{"formula": "La3AgSiS7", "sg": "P63", "case": "at 300 K", "xc": "r²SCAN", "lattice thermal conductivity κ_L [W/m-K]": 2.3, "k_L (no isotope scattering) [W/m-K]": 2.3, "lattice thermal conductivity of a polycrystal with 100 nm grains [W/m-K]": 1.7, "lattice thermal diffusivity (D_lat) [mm²/s]": 1.4, "heat capacity at constant volume (C_v) [MJ/(m³ K)]": 1.62, "heat-capacity-weighted anharmonic linewidth-to-frequency ratio in percent": 2.0}
{"formula": "PdZn2In", "sg": "Cmcm", "xc": "r²SCAN", "ε_1 at 633 nm": -9.6, "absorptive part ε_2 of the complex permittivity for 633 nm light": 17}
{"formula": "La3Y6In9Bi2Te16", "sg": "P1", "case": "middle pair", "xc": "TM", "remark": "doubtful: it includes the strain energy of another functional's geometry", "pair binding energy (negative = bound) [eV]": 0.152}
{"formula": "scheelite-type BaMoO4", "sg": "I41/a", "case": "V on Mo's site", "xc": "DD-RSH-CAM", "remark": "further charges may be stable", "E(+2/+1) - E_VBM [eV]": 2.19, "E_CBM - E(+2/+1) [eV]": 5.25, "E(+1/−1) - E_VBM [eV]": 3.10, "E_CBM - E(+1/−1) [eV]": 4.35}
{"formula": "bismuth tungsten oxide", "sg": "C2/m", "case": "-3% biaxial strain in the (100) plane", "xc": "PET-OMAD-S (machine-learned potential)", "strain energy E_s [meV atom⁻¹]": 20.73, "mean biaxial stress (tension positive) [GPa]": -8.209}
{"formula": "C14H14ClN3O", "sg": "P-1", "xc": "r²SCAN+rVV10", "principal component of the electric field gradient at the oxygen site [×10²¹ V/m²]": 14.5, "O quadrupolar asymmetry parameter η_Q": 0.68, "absolute value of eQV_zz/h at the oxygen nucleus [MHz]": 8.98, "frequency of the uppermost O NQR line [MHz]": 2.50, "principal component of the electric field gradient at the chlorine site [×10²¹ V/m²]": -4.09, "Cl quadrupolar asymmetry parameter η_Q": 0.68}
{"formula": "Ni3BeSi4", "sg": "R-3m", "xc": "r²SCAN", "volumetric mass density [g cm⁻³]": 5.22, "decomposition energy (negative if stable) [meV atom⁻¹]": -6, "E_coh [eV/atom]": 4.99, "N(E_F) [per eV per atom]": 0.17}
{"formula": "CoAsTe", "sg": "Pbca", "xc": "r²SCAN shifted to the HSE06 gap", "refractive index in the long-wavelength limit": 4.67, "high-frequency dielectric constant": 21.8, "index of refraction n for 589 nm light": 5.45, "Δn (long-wavelength limit)": 0.076, "birefringence at a wavelength of 589 nm": 0.427, "energy at which direct absorption first reaches 1 per micrometre [eV]": 0.82}
{"formula": "Sr3Pt2O6", "sg": "C2/c", "xc": "r²SCAN", "distance between the nearest platinum and oxygen atoms [angstrom]": 2.03, "distance between the nearest strontium and oxygen atoms [angstrom]": 2.45}
{"formula": "Cs3NaSb2", "sg": "C2/c", "xc": "r²SCAN+rVV10", "distance to the convex hull [meV atom⁻¹]": 38, "E_coh [eV/atom]": 2.08, "volumetric mass density [g cm⁻³]": 4.34, "spin-orbit-corrected formation energy per atom [eV/atom]": -0.570}
{"formula": "Ti3MoSi4", "sg": "Pmmm", "case": "+1.5% biaxial strain in the (001) plane", "xc": "HSE", "density of states within about 0.2 eV of the Fermi energy [states/eV per atom]": 0.308}
{"formula": "Mn2BiTe", "sg": "P-6m2", "xc": "r²SCAN", "total magnetic moment per atom [μ_B/atom]": 0.00}